{"formula": "RaBi2O4", "sg": "C2/m", "xc": "r²SCAN+rVV10", "m_e* along b [m_e]": 0.27, "electron effective mass along the c axis [m_e]": 0.59, "m_e* along a [m_e]": 2.5}